| Formula | Symmetry | System | Theory | Remark | Result |
|---|---|---|---|---|---|
| MgAgAl | Cmcm | - | r2SCAN meta-GGA | - | resistivity ρ at 300 K 14.9 μΩ cm |
| YHfIrO6 | P-31c | - | r2SCAN meta-GGA | - | yttrium electric field gradient (Vzz) 3.32 ×10²¹ V/m²; η of the EFG at Y 0.75; η of the EFG at Hf 0.63 |
| Ga2SeS2 | Cc | - | r2SCAN meta-GGA | - | hole effective mass at 15° from the c axis 0.52 m_e; mh* (15° from a*) 2.5 m_e; hole effective mass along [010] 6.6 m_e |
| Ba2N | P-3m1 | - | r2SCAN+rVV10 | - | lightness in the CIE L*a*b* color space 59; colour parameter a* -1; b* -5; chroma (C*ab) 5 |
| a-Sn0.53Zn0.3In0.17O1.615 | - | - | r2SCAN+rVV10 | a learned potential made the glass | mass density ρm 6.45 g/cm3 |
| TlInMnSnI6 | R3 | - | LAK | doubtful: it includes the strain energy of another functional's geometry | enthalpy of formation -0.84 eV per atom |
| Os2Ga5Al | Cmm2 | temperature: 300 | HSE06 hybrid DFT | - | lattice thermal conductivity along the most conductive direction at room temperature from the Boltzmann transport equation with HSE06 7.46 W/m·K; average lattice thermal conductivity without isotope scattering at room temperature from the Boltzmann transport equation using HSE06 6.81 W/m·K; 4ph share of the total scattering rate of heat-carrying phonons at room temperature (HSE06 phonon BTE) 3.9 %; phonon mean free path at 50% cumulative lattice thermal conductivity at room temperature (BTE, HSE06) 83.6 nm; lattice thermal conductivity κa at room temperature (Boltzmann transport, HSE06 hybrid functional) 7.08 W/m·K; HSE06-BTE κl ∥ b at room temperature 7.46 W/m·K |
| Y7In2Se3 | C2/m | +1.5% biaxial strain in the (001) plane | r2SCAN meta-GGA | - | lattice constant a 6.765 Å; unit-cell parameter b 11.71 Å; c lattice constant 8.687 Å; crystallographic density Dx 5.443 g/cm3; mean NN distance 2.930 Å; distance from selenium to the closest atom in its first coordination shell 2.809 Å |